Simulation summary

We ran r2SCAN on ZrHf4Co (space group P4/mmm) (+2.4% uniaxial strain along [001]) and found that its mean lateral strain ε_lat is -0.824 %.
We ran r2SCAN on CdHg3S4 (space group R3m) (+0.8% uniaxial strain along [1-100]) and found that its mean lateral strain ε_lat is -0.301 %.
We ran PBEsol on UPtSn (space group P-62m, #189) (+1% uniaxial strain along [1-100]) and found that its mean lateral strain ε_lat is -0.366 %.